CuGeAsS (space group R3m), mobile holes (h⁺) | HSE06+SOC | Seebeck coefficient at 600 K and a carrier concentration of 1e+18 cm⁻³ 224 uV/K | Seebeck coefficient at 600 K and a carrier concentration of 1e+19 cm⁻³ 376 uV/K | Seebeck coefficient at 600 K and a carrier concentration of 1e+20 cm⁻³ 197 uV/K | Seebeck coefficient at 600 K and a carrier concentration of 1e+21 cm⁻³ 62 uV/K